DFT results

compound	symmetry	system	method	remark	result
SrCu(CO3)2	P-1	-	r2SCAN shifted to the HSE06 gap	-	onset of direct absorption at 1 per μm 4.21 eV; theoretical onset above band gap 0.34 eV; onset of direct absorption at 10 per μm 4.60 eV; direct absorption at 589 nm 0.00 per μm; efficiency of an ideal solar cell 0.5 μm thick by direct absorption 0.0 %
PbxLa1−xSe (x = 0.733)	Fm-3m	random solid solution	HSE06	The cell didn't keep the structure that is given, since its atoms moved up to 0.9 Å from their sites and it was strained by 5%, so its values are those of a distorted form	theoretical band gap 0.2 eV
HfZr2S3Se3	P3m1	-	vdW-DF3-opt2	-	mean electron mass 0.53 m_e
LaAu2Zn4	P42/mnm	-	r2SCAN	-	states at the Fermi level 0.29 per eV per atom
ZnSnAs2(110) (I-42d) on an InGaP2(112) (P-4m2) [zincblende (110)] substrate, lattice match 3	-	-	r2SCAN+rVV10 with HSE06 band edges	not checked against measurements	valence offset (film less substrate) 0.49 eV; conduction offset (film less substrate) -0.65 eV
ordered Cs0.5Rb0.5CN	Pc	superlattice with a 2 + 2 repeat	r2SCAN	-	hole mass (harmonic mean over directions) 3.056 m_e; median energy of the optical transitions 11.05 eV
MoO3	Pbcn	(010) surface	r2SCAN	-	surface energy 0.3 J/m2
IrSi2	Cmce	-	r2SCAN	-	elastic constant (C11) 343 GPa; elastic constant (C12) 153 GPa; elastic constant (C13) 154 GPa; elastic constant (C22) 333 GPa; elastic constant (C23) 154 GPa; elastic constant (C33) 332 GPa